Computed values

- chromium manganese iron nitride CrMn2FeN in P4/mmm, #123: r2SCAN average Bader volume per Cr atom 11.7 Å^3, average Bader volume per Mn atom 11.8 Å^3, average Bader volume per Fe atom 15.7 Å^3, average Bader volume per N atom 9.3 Å^3
- tin telluride SnTe5 in P2/m, #10: r²SCAN+rVV10 average Bader volume per Sn atom 24.4 Å^3, average Bader volume per Te atom 33.7 Å^3
- strontium cadmium chloride SrCd5Cl12 in C2/m, #12: r²SCAN+rVV10 average Bader volume per Sr atom 18.2 Å^3, average Bader volume per Cd atom 16.0 Å^3, average Bader volume per Cl atom 30.0 Å^3
- AuCu3-type Pd3Pu: r2SCAN average Bader volume per Pu atom 17.9 Å^3, average Bader volume per Pd atom 17.6 Å^3